1. CoAg (P-3m1, trigonal), (10-10) slab, film thickness 9.3 Å: PBEsol+DMFT electronic heat capacity coefficient γ 40.80 mJ/(mol K²)
2. RhPtCu₂ (C2/m, monoclinic): r2SCAN meta-GGA energy above hull 54 meV/atom, cohesive energy 4.80 eV/atom, states at Fermi level 0.88 per eV per atom, unenhanced Sommerfeld coefficient 8.28 mJ/(mol K²), density 13.36 g/cm³, formation energy with spin-orbit coupling -0.071 eV/atom
3. FeNi (C2/m, monoclinic): r2SCAN meta-GGA energy above hull 46 meV/atom, cohesive energy 4.72 eV/atom, states at Fermi level 0.74 per eV per atom, unenhanced Sommerfeld coefficient 3.50 mJ/(mol K²), density 8.46 g/cm³ [experiment: FeNi (tetrataenite, P4/mmm): density = 8.275 g/cm³ (calculated from cell)]
4. potassium lead hexanitrocuprate(II) (K2PbCu(NO2)6) (Fmmm, orthorhombic): r2SCAN meta-GGA isochoric heat capacity (50 K) 150 J/(mol K), isochoric heat capacity (100 K) 266 J/(mol K), isochoric heat capacity (200 K) 354 J/(mol K), isochoric heat capacity (298 K) 396 J/(mol K), isochoric heat capacity (600 K) 473 J/(mol K), isochoric heat capacity (1000 K) 515 J/(mol K)
5. TaV2C (Cmcm): r²SCAN, harmonic ratio of the lowest phonon gap's upper edge to its lower (1 if there is no gap) by r2SCAN 1.02, zero-point energy by r2SCAN 58.4 meV per atom, vibrational entropy at 298 K by r2SCAN 80.8 J/(mol K)
6. Pd₃In₇ (Im-3m, cubic): r2SCAN meta-GGA specific heat at 300 K 0.224 J/(g K), electrons part of heat capacity 2 J/(mol K)
7. double perovskite Ca₂InNbO₆: r2SCAN meta-GGA vibrational entropy (50 K) 10 J/(mol K), vibrational entropy (100 K) 46 J/(mol K), vibrational entropy (200 K) 131 J/(mol K), vibrational entropy (298 K) 203 J/(mol K), vibrational entropy (600 K) 356 J/(mol K), vibrational entropy (1000 K) 479 J/(mol K)
8. a-Si₁₀B₅₂N₁₅H₂₃ (2.345 g/cc): r²SCAN+rVV10 (remark: a learned potential made the glass) vibrational entropy at 300 K 0.835 k_B per atom, zero-point energy 157 meV/atom
9. Ba₄AcS₅ (I4/m, tetragonal): r²SCAN+rVV10 energy above hull 6 meV/atom, cohesive energy 5.24 eV/atom, states at Fermi level 0.25 per eV per atom, unenhanced Sommerfeld coefficient 5.8 mJ/(mol K²), density 4.96 g/cm³, formation energy with spin-orbit coupling -2.426 eV/atom
10. Zr₂RuGa₈ (P4/mmm, tetragonal): r2SCAN meta-GGA energy above hull 31 meV/atom, cohesive energy 4.15 eV/atom, states at Fermi level 0.39 per eV per atom, unenhanced Sommerfeld coefficient 10.0 mJ/(mol K²), density 7.50 g/cm³
11. Zr5Zn4In (P4/mmm): r2SCAN meta-GGA energy above hull 28 meV/atom, cohesive energy 3.99 eV/atom, states at Fermi level 0.41 per eV per atom, unenhanced Sommerfeld coefficient 9.6 mJ/(mol K²), density 7.24 g/cm³
12. Ti₈PtSn₂ (C2/m, monoclinic): r2SCAN meta-GGA energy above hull 87 meV/atom, cohesive energy 4.91 eV/atom, states at Fermi level 0.88 per eV per atom, unenhanced Sommerfeld coefficient 22.8 mJ/(mol K²), density 6.99 g/cm³, formation energy with spin-orbit coupling -0.395 eV/atom
13. Sc₂Fe₃Si (Amm2, orthorhombic): r2SCAN meta-GGA energy above hull 85 meV/atom, cohesive energy 4.80 eV/atom, states at Fermi level 0.61 per eV per atom, unenhanced Sommerfeld coefficient 8.70 mJ/(mol K²), density 5.37 g/cm³
14. Mn₂Fe₇ (P-31m, trigonal): PBEsol+DMFT (remark: not the ground state) electronic heat capacity coefficient γ 70.128 mJ/(mol K²)
15. Hf₂VIn (P4/mmm, tetragonal): PBEsol+DMFT electronic heat capacity coefficient γ 17.036 mJ/(mol K²)
16. CuInTeS (I2₁2₁2₁, orthorhombic): harmonic phonons in HSE06 (as a correction to r²SCAN's) vibrational entropy at 298 K by HSE06 155.6 J/(mol K), harmonic heat capacity at 298 K by HSE06 94.8 J/(mol K), ratio of the lowest phonon gap's upper edge to its lower (1 if there is no gap) by HSE06 1.15, highest phonon at Γ without the LO shift by HSE06 285 cm⁻¹, most imaginary phonon (negative, or 0 if there is none) by HSE06 0 cm⁻¹, lowest optical phonon at Γ (negative if imaginary) by HSE06 58 cm⁻¹
17. MgCd₄Te₅ (I-4, tetragonal), element: Te: r²SCAN+rVV10, harmonic ratio of the lowest phonon gap's upper edge to its lower (1 if there is no gap) by r2SCAN 1.54, zero-point energy by r2SCAN 21.0 meV per atom, vibrational entropy at 298 K by r2SCAN 457 J/(mol K), mean frequency of Te's vibrations by r2SCAN 105 cm⁻¹, mean force constant of Te by r2SCAN 103 N/m, root-mean-square displacement of Te along one axis at 0 K by r2SCAN 0.0433 Å
18. SnPbTi₂O₆ (I4mm, tetragonal): GGA-PBEsol mean electronic relative permittivity 6.925, heat capacity at constant pressure at 300 K 202.5 J/(mol K), entropy at 298.15 K 241.8 J/(mol K), long-wavelength refractive index (mean over directions) 2.632
19. hafnium disilicide (HfSi2), (0001)-cut slab, ~11 Å thick, outermost Hf replaced by Nb: PBEsol+DMFT electronic heat capacity coefficient γ 5.586 mJ/(mol K²)
20. PtPd₃Cu₃ (R-3, rhombohedral): PBEsol+DMFT electronic heat capacity coefficient γ 11.802 mJ/(mol K²)
21. Hf3Co2Pd2As4 (Pm): r2SCAN meta-GGA energy above hull 35 meV/atom, cohesive energy 5.13 eV/atom, states at Fermi level 0.43 per eV per atom, unenhanced Sommerfeld coefficient 11.2 mJ/(mol K²), density 10.51 g/cm³, formation energy with spin-orbit coupling -0.744 eV/atom
22. DyFeB₄ (Pbam, orthorhombic): r2SCAN meta-GGA energy above hull 0.0 meV/atom, states at Fermi level 0.20 per eV per atom, unenhanced Sommerfeld coefficient 2.82 mJ/(mol K²), density 7.59 g/cm³, net moment without 4f moments 0.00 μB per formula unit
23. Ta₂RhAu (P4mm, tetragonal): r2SCAN meta-GGA energy above hull 26 meV/atom, cohesive energy 6.51 eV/atom, states at Fermi level 0.52 per eV per atom, unenhanced Sommerfeld coefficient 4.96 mJ/(mol K²), density 16.43 g/cm³, formation energy with spin-orbit coupling -0.342 eV/atom
24. UTcS₃ (Pnma, orthorhombic): r2SCAN meta-GGA energy above hull 35 meV/atom, cohesive energy 5.40 eV/atom, states at Fermi level 0.45 per eV per atom, unenhanced Sommerfeld coefficient 5.25 mJ/(mol K²), density 7.79 g/cm³, formation energy with spin-orbit coupling -1.281 eV/atom